pentacopper silicide (#189) by r²SCAN -> c-axis resistivity–mean free path product 7.345 10⁻¹⁶ Ω m²
BaAl2AuZn (#107) by r²SCAN -> c-axis resistivity–mean free path product 22.31 10⁻¹⁶ Ω m²